First-principles data

Compound & Space group & Functional & Result \\
\hline
trigonal ZnS2O6F2 & P-3, trigonal & r²SCAN+rVV10 & layer thickness d (between outermost atomic centres) 6.23 Å; strain ε of the layer when freed from the bulk -0.4 %; interlayer d-spacing of the bulk 6.68 Å; d_min (interlayer, atom to atom) 2.89 Å \\
triclinic Sr(ClO4)2·4H2O & P-1, triclinic & r²SCAN+rVV10 & layer thickness d (between outermost atomic centres) 8.97 Å; interlayer d-spacing of the bulk 9.72 Å; d_min (interlayer, atom to atom) 1.78 Å \\
C6H3Ag2ClO4S & P21/c & r²SCAN+rVV10 & layer thickness d (between outermost atomic centres) 11.18 Å; interlayer d-spacing of the bulk 11.68 Å; d_min (interlayer, atom to atom) 2.68 Å \\